{"formula": "CeCu2Si", "sg": "Cmcm", "case": "(131) surface", "xc": "DFT (r2SCAN)", "remark": "on (131), C next to Ce and Cu, O to Ce", "barrier to splitting adsorbed CO2 in r2SCAN [eV]": 0.62, "transition-state energy for splitting CO2 in r2SCAN [eV]": -1.40}